First-principles data

When L10 NiPd is calculated with r2SCAN, the density of electronic states g(E) within roughly 0.2 eV on either side of the Fermi level is 1.309 states/eV per atom, the mean carrier speed at the Fermi energy is 3.046 10⁵ m/s, the spin polarization near the Fermi level is -79.12 % and the highest spin moment of any atom is 0.899 μB.

When Ba1 Cl9 Cs3 Hg2 in P-3m1, no. 164 is calculated with r2SCAN+rVV10, the average partial charge on cesium by Bader partitioning is 0.89 e, the average partial charge on barium by Bader partitioning is 1.58 e, the average partial charge on mercury by Bader partitioning is 0.97 e and the average partial charge on chlorine by Bader partitioning is -0.69 e.

When substitutional N on the O site in C3A in I4/mmm, no. 139 (site 4e at 0 0 0.3, in the growth that favours it most) is calculated with r2SCAN with HSE06 band edges, the formation energy for EF in the middle of the band gap is 1.76 eV.

When PdRh2Te6 in P-31m is calculated with r2SCAN+rVV10, the principal EFG component Vzz at the Pd site is 1.76 ×10²¹ V/m², the electric field gradient asymmetry η at the palladium nucleus is 0.00, the magnitude of the Pd quadrupole coupling constant is 28.1 MHz, the position of the highest-frequency peak in the palladium NQR spectrum is 8.44 MHz, the principal EFG component Vzz at the Rh site is 2.44 ×10²¹ V/m² and the electric field gradient asymmetry η at the rhodium nucleus is 0.00.

When zinc metagermanate in Amm2, no. 38 (+1% uniaxial strain along [010]) is calculated with PBEsol on HSE06 bands+SOC, the isotropically averaged electron mobility μe at 300 K is 134.0 cm² V⁻¹ s⁻¹, the electron mobility parallel to the applied stress at 300 K is 123.9 cm² V⁻¹ s⁻¹ and the average electron mobility perpendicular to the stress at 300 K is 139.1 cm² V⁻¹ s⁻¹.

When Mg4 Pt2 Sr1 Y1 in Amm2, no. 38 (+1% uniaxial strain along [100]) is calculated with HSE03, the volume is 23.3 Å³/atom.

When Mn2Fe2Co2GaAl in P-4m2 is calculated with r2SCAN, the principal EFG component Vzz at the Fe site is -0.90 ×10²¹ V/m², the electric field gradient asymmetry η at the iron nucleus is 0.96, the principal EFG component Vzz at the Co site is -0.25 ×10²¹ V/m², the electric field gradient asymmetry η at the cobalt nucleus is 0.84, the magnitude of the Co quadrupole coupling constant is 2.53 MHz and the position of the highest-frequency peak in the cobalt NQR spectrum is 0.501 MHz.

When Mn12N5 in P-31m is calculated with r2SCAN, the average volume of manganese atoms by Bader partitioning is 12.1 Å³ and the average volume of nitrogen atoms by Bader partitioning is 10.0 Å³.